{"compound": "hexagonal Sc4GaSiN2", "space_group": "P-6m2", "method": "r²SCAN", "states at the Fermi level [per eV per atom]": 0.41}
{"compound": "monoclinic Y3Cu2Sn4", "space_group": "C2/m", "method": "r²SCAN", "states at the Fermi level [per eV per atom]": 0.28}
{"compound": "hexagonal MgIrB", "space_group": "P6222", "method": "r²SCAN", "states at the Fermi level [per eV per atom]": 0.24}
{"compound": "orthorhombic Sc3NbN4", "space_group": "Cmmm", "method": "r²SCAN", "states at the Fermi level [per eV per atom]": 0.23}
{"compound": "ScTiNiSi2", "space_group": "C2/m", "method": "r²SCAN", "states at the Fermi level [per eV per atom]": 0.45}
{"compound": "orthorhombic NbNi4In", "space_group": "Cmcm", "method": "r²SCAN", "states at the Fermi level [per eV per atom]": 0.28}
{"compound": "hexagonal Y3Mg2Pd3", "space_group": "P63/mcm", "method": "r²SCAN", "states at the Fermi level [per eV per atom]": 0.72}
{"compound": "orthorhombic CrNi5Ir2", "space_group": "Pbam", "method": "r²SCAN", "states at the Fermi level [per eV per atom]": 1.08}
{"compound": "Pr8CoGa3", "space_group": "P63mc", "method": "r²SCAN", "states at the Fermi level [per eV per atom]": 0.28}
{"compound": "orthorhombic Ba3Ru2Sn7", "space_group": "Cmmm", "method": "r²SCAN", "states at the Fermi level [per eV per atom]": 0.57}
{"compound": "Hf2PN", "space_group": "P63/mmc", "method": "r²SCAN", "states at the Fermi level [per eV per atom]": 0.12}
{"compound": "cubic La6NiSn2", "space_group": "Fm-3m", "method": "r²SCAN", "states at the Fermi level [per eV per atom]": 0.87}
{"compound": "CaLaMg4Ir2", "space_group": "Amm2", "method": "r²SCAN", "states at the Fermi level [per eV per atom]": 0.49}
{"compound": "U3Co2Si7", "space_group": "Cmmm", "method": "r²SCAN", "states at the Fermi level [per eV per atom]": 0.52}
{"compound": "rhombohedral Sc4RhCu2In", "space_group": "R-3m", "method": "r²SCAN", "states at the Fermi level [per eV per atom]": 0.60}
{"compound": "tetragonal HfVN", "space_group": "P4/nmm", "method": "r²SCAN", "states at the Fermi level [per eV per atom]": 0.33}
{"compound": "hexagonal CePd2Ga3", "space_group": "P6/mmm", "method": "r²SCAN", "states at the Fermi level [per eV per atom]": 0.53}
{"compound": "orthorhombic Y2Pd3Ge5", "space_group": "Ibam", "method": "r²SCAN", "states at the Fermi level [per eV per atom]": 0.31}
{"compound": "tetragonal MgZr5Ru4", "space_group": "P4/mmm", "method": "r²SCAN", "states at the Fermi level [per eV per atom]": 0.26}
{"compound": "ScMg3Pd6", "space_group": "P21/m", "method": "r²SCAN", "states at the Fermi level [per eV per atom]": 0.26}
{"compound": "Ti6IrN4", "space_group": "Cmcm", "method": "r²SCAN", "states at the Fermi level [per eV per atom]": 0.49}
{"compound": "orthorhombic Ca2YSe3", "space_group": "Immm", "method": "r²SCAN+rVV10", "states at the Fermi level [per eV per atom]": 0.30}
{"compound": "trigonal Zr4CSb2P", "space_group": "P-3m1", "method": "r²SCAN", "states at the Fermi level [per eV per atom]": 0.54}
{"compound": "monoclinic MgMo6Te6", "space_group": "C2/m", "method": "r²SCAN+rVV10", "states at the Fermi level [per eV per atom]": 0.16}